Simulation summary

formula	symmetry	system	method	remark	result
CaLaAlS₄	P2₁/m	-	hybrid DFT (HSE06)	-	computed energy band gap 2.5 eV
NaTbSi2O6	P-1	-	DFT (r2SCAN)	-	crystallographic density Dx 3.93 g/cm3; energy above the convex hull of competing phases 1 meV per atom
LaNi2Ga2	P4/nmm	-	DFT (r2SCAN)	-	resistivity–mean free path product along the worst axis 28.3 ×10⁻¹⁶ Ω m²
molybdenum(IV) selenide	P-6m2	at a pressure of 1 GPa	MACE-MPA-0+D3(BJ) (machine-learned potential)	-	mean atomic volume 20 Å³/atom
RuGa₃	P4₂/mnm	(100) facet, outermost layer a half-occupied layer of Ga, subsurface RuGa₂	DFT (r2SCAN)	-	vacuum work function 4.7 eV
titanium(IV) carbide	P-6m2	-	GW (G0W0@PBEsol)	-	DOS near EF (about ±0.2 eV) 0.184 states/eV per atom
L21 MgNi₂Sn	-	-	PBEsol with spin–orbit coupling	-	electron-phonon resistivity at 300 K 8 μΩ-cm
crystalline VZrC₂ gate electrode on a-HfO₂, with 4.5 O/nm² at the interface	-	-	r²SCAN with HSE06 band edges	a learned potential made the glass; doubtful	φBp 4.21 eV
Ti₃VC₂As₂	P3m1	-	DFT (r2SCAN)	-	mean ε2 over 800–2500 nm (interband only, no Drude term) 37
Cu2ZnTi2Ta2O12	P222	-	r²SCAN+U	-	crystallographic density Dx 6.74 g/cm3; energy above the convex hull of competing phases 27 meV per atom
NiPt₃	Pnma	-	DFT (r2SCAN)	-	resistivity–mean free path product along the worst axis 13.6 ×10⁻¹⁶ Ω m²; spin polarization P of the electric current 39 %
Cs2USeBr5	I4mm	-	r²SCAN+U shifted to the HSE06 gap	-	computed absorption onset energy minus bandgap 0.15 eV; direct absorption onset at α = 10 μm⁻¹ 2.76 eV; α at 589 nm (direct transitions only) 0.00 per μm; limiting efficiency of a 0.5-micrometre-thick solar cell based on the direct absorption spectrum 12.7 %
Sc₄CuAuC₂	P-6m2	-	DFT (r2SCAN)	-	mean atomic volume 16 Å³/atom
TlPbCoCl₅	C2/c	-	hybrid DFT (HSE06)	-	computed energy band gap 4.1 eV
MgPd₁₂Au₃	P4/mmm	-	DFT (r2SCAN)	-	average volume of magnesium atoms by Bader partitioning 5.3 Å3; average volume of palladium atoms by Bader partitioning 15.9 Å3; average volume of gold atoms by Bader partitioning 17.2 Å3
MnIrTe	F-43m	-	MACE-MPA-0 (machine-learned potential)	without LO-TO splitting	highest optical phonon frequency at Γ 180 cm^-1